Simulation summary

We ran r²SCAN on Ba6RhCuAu2 (R3, no. 146) and found that its unit cell volume (hexagonal axes, Z = 3) is 1252 Å³.
When TaPt8 (I4/mmm) is calculated with GGA-PBEsol, the unit cell volume (18 atoms) is 273.0 Å³.
We ran GGA-PBE on ordered Ba0.5Ca0.5O (P-6m2, no. 187) and found that its unit cell volume (4 atoms) is 70.39 Å³ and its volume per atom is 17.60 Å³.
When SiAs (Amm2) is calculated with r²SCAN, the unit cell volume (24 atoms) is 621.1 Å³ and the volume per atom is 25.88 Å³.
When Ti4CN3 (C2/m, no. 12) is calculated with DFT-LDA, the unit cell volume (16 atoms) is 148.8 Å³.
We ran PBEsol+D3 on Ga3BN4 (P-43m, no. 215) and found that its unit cell volume is 79.86 Å³, its number of atoms in the cell is 8 and its volume per atom is 9.982 Å³.
We ran r2SCAN+rVV10 on palmierite-type Ba3V2O8 and found that its unit cell volume (hexagonal axes, 39 atoms) is 609.6 Å³.
When Co2Ga3 (P-3m1, no. 164) is calculated with r²SCAN, the unit cell volume (Z = 1) is 67.30 Å³.
When Cu2O (R-3m, no. 166) is calculated with PET-OMat-S (machine-learned potential) (remark: doubtful: it relaxed to a cell whose proportions differ from the given one's by over 8%), the unit cell volume (hexagonal axes) is 405.4 Å³ and the number of formula units Z is 6.
We ran GGA-PBE on ordered Mg0.25Zn0.75Sn0.5Ge0.5N2 (P1, no. 1) and found that its unit cell volume (16 atoms) is 206.7 Å³.
We ran PET-OMAD-S (machine-learned potential) on In7PAs3Sb3 (Imm2, no. 44) and found that its unit cell volume is 851.6 Å³, its number of atoms in the cell is 28 and its volume per atom is 30.41 Å³.
We ran DFT-LDA on trigonal Te (P3221, no. 154) and found that its unit cell volume (3 atoms) is 92.78 Å³ and its volume per atom is 30.93 Å³.
When Ta2N (P63/mmc, no. 194) is calculated with r²SCAN, the unit cell volume is 80.40 Å³ and the number of formula units Z is 2.
We ran GGA-PBEsol on Zn2SeTe (I-42d, no. 122) and found that its unit cell volume is 400.0 Å³ and its number of formula units Z is 4.
When Co6Al5Si (Cmmm, no. 65) is calculated with SevenNet-l3i5 (machine-learned potential), the unit cell volume is 274.8 Å³, the number of formula units Z is 2 and the volume per atom is 11.45 Å³.
We ran r2SCAN+D3(BJ) on OsOCl2 (Immm, no. 71) and found that its unit cell volume (Z = 2) is 147.3 Å³.
We ran r2SCAN+rVV10 on BaPb2O3 (Immm, no. 71) and found that its unit cell volume is 223.1 Å³, its number of formula units Z is 2 and its volume per atom is 18.59 Å³.
We ran r2SCAN+rVV10 on Ce2Sm2C2I2Br3 (C2/m) and found that its unit cell volume (Z = 2) is 623.7 Å³ and its volume per atom is 28.35 Å³.
We ran GGA-PBEsol on BaAgB3O6 (C2221, no. 20) and found that its unit cell volume (Z = 4) is 564.5 Å³.
We ran r²SCAN on W2Si (I4/mcm) and found that its unit cell volume is 172.9 Å³ and its number of formula units Z is 4.
When ilmenite-type ZnSnO3 is calculated with GGA-PBE, the unit cell volume (hexagonal axes) is 361.4 Å³, the number of atoms in the cell is 30 and the volume per atom is 12.05 Å³.
We ran r²SCAN on NaLuF4 (I41/amd, no. 141) and found that its unit cell volume is 302.4 Å³ and its number of atoms in the cell is 24.
We ran r2SCAN+U+rVV10 on InMoF6 (C2/m) and found that its unit cell volume (Z = 2) is 219.5 Å³.
When Nb8CuNi3In12 (R-3m) is calculated with BEEF-vdW, the unit cell volume (hexagonal axes) is 1362 Å³, the number of formula units Z is 3 and the volume per atom is 18.92 Å³.
When CsCl-type SrTe (Pm-3m, no. 221) is calculated with r2SCAN+rVV10, the unit cell volume is 66.56 Å³, the number of atoms in the cell is 2 and the volume per atom is 33.28 Å³.
When B1 PbTe is calculated with MACE-MPA-0 (machine-learned potential), the unit cell volume (Z = 4) is 283.0 Å³.
We ran revPBE+D3 on elpasolite Cs2NaBiCl6 and found that its unit cell volume (Z = 4) is 1316 Å³.
We ran r2SCAN+rVV10 on MgIn2GeN4 (I-42m, no. 121) and found that its unit cell volume is 216.0 Å³ and its number of atoms in the cell is 16.
We ran PET-OMat-S (machine-learned potential) on BaSrZr2S6 (P-6m2, no. 187) and found that its unit cell volume is 253.4 Å³ and its number of formula units Z is 1.
We ran PET-OMAD-S (machine-learned potential) on OsRuRh8 (P2/m, no. 10) and found that its unit cell volume (Z = 1) is 135.0 Å³.
When PbCd3S4 (Cm, no. 8) is calculated with HSE, the unit cell volume is 424.0 Å³ and the number of formula units Z is 2.
We ran DFT-LDA on PtS2 (P-3m1, no. 164) and found that its unit cell volume (Z = 1) is 49.52 Å³.